First-principles data

## La2Co3RuP4 (space group P-4m2)
r2SCAN meta-GGA results
modulus of rigidity (G): 91.7 GPa
modulus of elasticity: 230 GPa
Poisson ratio (ν): 0.25
crystallographic density D_x: 7.35 g cm⁻³
modulus of hydrostatic compression: 155 GPa
universal anisotropy factor A_U: 0.18

## orthorhombic NiMgCl4 (space group Imma)
r2SCAN+U results
ΔH_f: -1.59 eV/atom

## Sr2AuBi (space group Fm-3m)
HSE06 hybrid DFT results
calculated band-gap energy: 0.65 eV

## La2AgC (space group Cmcm)
r2SCAN meta-GGA results
bulk modulus K: 60 GPa

## V5Rh6Ge (space group Immm)
r2SCAN meta-GGA results
maximum sphere-projected spin moment: 1.33 Bohr magnetons

## TiV9O10 (space group C2/c), (101) surface, on: cation
r2SCAN+U results
energy change upon CO adsorption on a metal or metalloid ion: -1.59 eV
energy change upon H2O adsorption on a metal or metalloid ion: -0.69 eV
adsorption energy difference (CO minus H2O) at a metal or metalloid cation site: -0.89 eV

## ScAlN2 (space group P3m1), -0.75% uniaxial strain along [11-20]
DFT (PBEsol) results
lowest Γ-point phonon frequency excluding acoustic modes (imaginary reported as negative): 203.1 1/cm
average lattice thermal conductivity at room temperature: 69.83 W/(m·K)
phonon thermal conductivity κ_ph in the plane normal to c at room temperature: 75.90 W/(m·K)
c-axis lattice thermal conductivity at room temperature: 57.68 W/(m·K)
direction-averaged lattice contribution to the thermal conductivity at room temperature with every element isotopically pure: 69.86 W/(m·K)

## LaCuSnSe3 (space group Cmcm)
r2SCAN+rVV10 results
occupied Sn 5s band center relative to the valence band maximum: -5.84 eV
n(Sn 5p) per atom summed over filled states: 1.6
n(Se 4p) per atom summed over filled states: 4.6
occupied Se 4p band center relative to the valence band maximum: -2.68 eV

## hexagonal Ba2Li2PAs (space group P-6m2)
DFT-LDA results
remark: doubtful
conduction-band effective mass: 0.36 m0

## monoclinic AuZr2 (space group C2/m)
r2SCAN meta-GGA results
DOS at E_F: 0.47 per eV per atom

## La3Au3Sb4 (space group I-43d)
r2SCAN+rVV10 and r2SCAN results
vibrational frequency with the highest IR intensity: 129 1/cm
highest infrared intensity among the vibrational modes: 596 km/mol
sum of IR intensities: 1080 km/mol
highest polar longitudinal optical phonon frequency: 153 1/cm

## o-hafnium oxide (space group Pca2_1), Si interstitial, in the growth environment that most promotes this defect
r2SCAN with HSE06 band edges results
E_f(q = +4, E_F = E_VBM): -9.67 eV
E_f(q = +3, E_F = E_VBM): -5.10 eV
E_f(q = 0, E_F = E_VBM): 6.75 eV
E_f(q = -1, E_F = E_VBM): 11.92 eV
E_f(q = -2, E_F = E_VBM): 16.38 eV

## tetragonal GaAu2Pd5 (space group I4/mmm)
r2SCAN meta-GGA results
CIE L*: 84
color coordinate a*: 0.00
colour coordinate b*: 6
CIE 1976 a,b chroma: 6

## monoclinic lanthanum beryllate (La2Be2O5) (space group C2/c), absolute temperature 600 K
r2SCAN meta-GGA results
phononic part of the thermal conductivity for heat flow along the crystallographic a axis: 1.9 W/(m·K)
κ_ph ∥ b: 1.8 W/(m·K)
c-axis lattice thermal conductivity: 1.9 W/(m·K)

## trigonal Ga2Mg2SeS4 (space group P-3m1), absolute temperature 600 K
r2SCAN+rVV10 results
3rd-order/2nd-order force ratio in percent for thermal displacements with classical statistics: 27
Γ_4ph as a percentage of Γ_total for heat-carrying phonons: 12
off-diagonal contribution to lattice thermal conductivity in percent: 6

## tetragonal Pd12Mg3Sc (space group P4/mmm)
r2SCAN meta-GGA results
DOS at E_F: 0.86 per eV per atom

## monoclinic SnNiLa (space group C2/m)
r2SCAN meta-GGA results
average volume per atom: 23.4 Å³/atom

## cubic ZnNi3N (space group Pm-3m)
r2SCAN meta-GGA results
second-largest principal plasma energy ħω_p as a fraction of the largest: 1
flat-surface solar absorptance: 52 %
T_vis (daylight, 10 nm thick film): 43 %
−ε_1/ε_2 at 633 nm: 0.00
reflectivity at 633 nm: 45 %
difference in %R between polarizations (λ = 633 nm): 0 points

## trigonal Zn3Hg2MgTe6 (space group P3m1), -1.2% [0001] uniaxial strain
DFT (PBEsol) results
lowest Γ-point phonon frequency excluding acoustic modes (imaginary reported as negative): 16.14 1/cm

## rhombohedral Ti3CrTe6 (space group R-3)
r2SCAN with spin–orbit coupling results
magnetocrystalline anisotropy K: -3.86 MJ/m³
magnetocrystalline anisotropy (MCA): -1.6 meV per magnetic atom
magnetic polarization J (spin only): 0.27 T

## monoclinic Ir4Ni2Fe3 (space group C2/m)
r2SCAN meta-GGA results
Bader partial charge averaged over Fe sites: 0.66 e
Bader partial charge averaged over Ni sites: 0.02 e
Bader partial charge averaged over Ir sites: -0.51 e

## PbO2 (space group Pnma)
HSE06 hybrid DFT results
N(E) within ~0.4 eV of E_F: 0.156 states/eV per atom

## monoclinic CoLaC2 (space group Cc)
r2SCAN meta-GGA results
rms atomic displacement of lanthanum per Cartesian direction at 298 K: 0.067 angstrom
rms atomic displacement of cobalt per Cartesian direction at 298 K: 0.067 angstrom
rms atomic displacement of carbon per Cartesian direction at 298 K: 0.072 angstrom

## SiB0.667 glass (density 1.956 g/cm³)
r2SCAN+rVV10 results
remark: a learned potential made the glass; this method failed its lab check; its conductivities tend to be low
100 K thermal conductivity by the Allen-Feldman (AF) method: 0.358 W/(m·K)
150 K thermal conductivity by the Allen-Feldman (AF) method: 0.481 W/(m·K)
200 K thermal conductivity by the Allen-Feldman (AF) method: 0.553 W/(m·K)
250 K thermal conductivity by the Allen-Feldman (AF) method: 0.596 W/(m·K)
400 K thermal conductivity by the Allen-Feldman (AF) method: 0.654 W/(m·K)
500 K thermal conductivity by the Allen-Feldman (AF) method: 0.669 W/(m·K)

## Ba3Sc2Cu2O5Te2 (space group I4/mmm)
DFT (PBEsol) results
lowest Γ-point phonon frequency excluding acoustic modes (imaginary reported as negative): -25.58 1/cm

## cubic HfAu3Te4 (space group P-43m)
r2SCAN+rVV10 results
reflectivity for light of wavelength 450 nm: 37 %
reflectivity for light of wavelength 550 nm: 37 %
reflectivity for light of wavelength 633 nm: 31 %
reflectivity for light of wavelength 650 nm: 29 %

## orthorhombic SnInAgZr (space group Pmmm), 119Sn Mössbauer parameters
r2SCAN meta-GGA results
chemical isomer shift of tin relative to SnO2 or CaSnO3: 1.96 mm/s
ΔE_Q(Sn): -1.85 mm/s
electric field gradient V_zz at Sn: 22.0 ×10²¹ V/m²
Sn-site field-gradient asymmetry parameter: 0.28

## cubic Sn3Yb (space group Pm-3m)
r2SCAN meta-GGA results
unscreened Drude ħω_p: 4.98 eV
lowest bulk plasmon energy: 13.84 eV
−ε_1/ε_2 at 633 nm: 1.0
opaque-surface solar absorptance α_sol: 20 %
visible light transmittance of a 10 nm film: 15 %
average interband contribution to Im(ε) in the 800–2500 nm range: 87

## rhombohedral TaBa3NaO6 (space group R-3c)
r2SCAN meta-GGA results
density-of-states mass of conduction electrons: 2.3 m0
conduction-band effective DOS at room temperature: 8.6e+19 cm^-3
energy separation to the next conduction band: 0.44 eV
hole effective mass m_p*: 4.8 m0
hole DOS mass m_dh: 11 m0
N_V (300 K): 9.3e+20 cm^-3

## Ag2PdSnF8 (space group P-1), holes
HSE06 with spin–orbit coupling results
remark: The holes are so heavy that they may hop rather than move in bands, which the calculation assumes
highest power factor normalised by the relaxation time at room temperature: 16 ×10¹⁰ W/(m K² s)
highest power factor normalised by the relaxation time at 600 K: 22 ×10¹⁰ W/(m K² s)
highest power factor normalised by the relaxation time at 900 K: 21 ×10¹⁰ W/(m K² s)

## hexagonal NaTe (space group P6_3/mmc), cell parameters taken from NaSe
vdW-DF3-opt1 results
calculated direct band gap: 0.212 eV

## monoclinic C6H15N3O9 (space group P2_1)
r2SCAN+rVV10 results
electron effective mass at 2° from the a axis: 9.1 m0